We ran HSE on the Ru-Al compound Ru2Al3 in I4/mmm and found that its conventional cell volume is 134.2 Å³ and its number of atoms in the cell is 10.

When the Cr-Ni-Zn compound Cr8NiZn in P4mm is calculated with GGA-PBE, the conventional cell volume is 120.3 Å³ and the number of atoms in the cell is 10.

We ran GGA-PBE on InAlAsSb in Pmm2 and found that its conventional cell volume is 118.6 Å³ and its number of formula units Z is 1.

We ran PET-MAD-S 1.6 (machine-learned potential) on the Ti-W-Al compound Ti2WAl in P4/mmm and found that its conventional cell volume is 64.27 Å³ and its number of atoms in the cell is 4.

When AuZn5 in P-62m is calculated with r²SCAN, the conventional cell volume is 87.02 Å³ and the number of atoms in the cell is 6.

When the Sr-Li-Pd compound SrLi2Pd in Cmcm is calculated with HSE, the conventional cell volume (16 atoms) is 384.6 Å³ and the volume per atom is 24.03 Å³.

When Be2HgZnSe4 in P3m1 is calculated with GGA-PBEsol, the conventional cell volume is 167.3 Å³ and the number of formula units Z is 1.

We ran GGA-PBEsol on Ni2GaAs in Pmc21 and found that its conventional cell volume is 105.8 Å³ and its number of formula units Z is 2.

When LaHfNO2 in Pmma is calculated with GGA-PBEsol, the conventional cell volume is 139.0 Å³ and the number of formula units Z is 2.

When Y2Mg4C3Se in R-3m is calculated with r²SCAN, the conventional cell volume (hexagonal axes, 30 atoms) is 545.4 Å³.

When lithium niobium oxide (LiNbO3) in I4mm is calculated with r²SCAN, the conventional cell volume is 145.0 Å³, the number of atoms in the cell is 10 and the volume per atom is 14.50 Å³.

When the Ba-Rh-In compound BaRh2In9 in P6/mmm is calculated with r²SCAN, the conventional cell volume (Z = 1) is 295.8 Å³.

When the Pt-Co-Pd compound PtCo3Pd in Imm2 is calculated with MACE-MPA-0 (machine-learned potential), the conventional cell volume (10 atoms) is 130.5 Å³.

When cobalt nickel silicide (CoNiSi2) in Pmm2 is calculated with PET-OMat-S (machine-learned potential), the conventional cell volume is 45.66 Å³ and the number of formula units Z is 1.

When LiNO2 in Imm2 is calculated with HSE, the conventional cell volume (8 atoms) is 82.53 Å³.

When gallium hydride (GaH3) in Fd-3m is calculated with revPBE+D3(BJ), the conventional cell volume is 803.6 Å³ and the number of formula units Z is 16.

When rubidium sodium phosphide (Rb2NaP) in P63/mmc is calculated with vdW-DF3-opt2, the conventional cell volume is 265.4 Å³ and the number of atoms in the cell is 8.

We ran PET-OMat-S (machine-learned potential) on Ag2BrI in C2/m and found that its conventional cell volume (24 atoms) is 651.3 Å³.

We ran MACE-MPA-0 (machine-learned potential) on Al4BiAs2Sb in R3m and found that its conventional cell volume (hexagonal axes) is 649.1 Å³ and its number of formula units Z is 3.

When sodium yttrium selenide (NaYSe2) in R-3m is calculated with r2SCAN+rVV10, the conventional cell volume (hexagonal axes) is 301.3 Å³ and the number of atoms in the cell is 12.

We ran HSE on Ti4CoAg in P4/mmm and found that its conventional cell volume is 95.70 Å³ and its number of atoms in the cell is 6.

When Sn4SbAs2 in P1 is calculated with PET-OMat-S (machine-learned potential), the conventional cell volume is 441.0 Å³, the number of formula units Z is 2 and the volume per atom is 31.50 Å³.

We ran r²SCAN on the Pu-Cu-Hg compound PuCuHg in P4/mmm and found that its conventional cell volume is 123.3 Å³ and its number of atoms in the cell is 6.

We ran GGA-PBEsol on calcium protactinium platinum phosphide (CaPaPt2P2) in P-3m1 and found that its conventional cell volume is 114.3 Å³ and its number of atoms in the cell is 6.